Simulation summary

We ran DFT-HSE06 on CaSeO$_4$·2H$_2$O (C2/c) and found that its calculated layer band gap is 6.29 eV.
When AlGeTe (R-3m) is calculated with DFT-HSE06, the calculated layer band gap is 1.80 eV.
When NpHICl (R3m) is calculated with DFT-HSE06, the calculated layer band gap is 3.51 eV.
When OsOCl$_2$ (Immm) is calculated with DFT-HSE06, the calculated layer band gap is 1.96 eV.